First-principles data

InCu6Ag (space group P-6m2, #187)
functional: r2SCAN-L
unit cell volume (8 atoms): 110.0 Å³

WCs4O5 (space group I4, #79)
functional: SevenNet-l3i5 (machine-learned potential)
cell volume: 501.5 Å³
number of atoms in the cell: 20

SnInPd (space group F-43m, #216)
functional: HSE
cell volume (12 atoms): 264.9 Å³

Zn3CdS2Se2 (space group P3m1, #156)
functional: Stillinger-Weber (force field)
unit cell volume: 179.9 Å³
number of formula units Z: 1
volume per atom: 22.49 Å³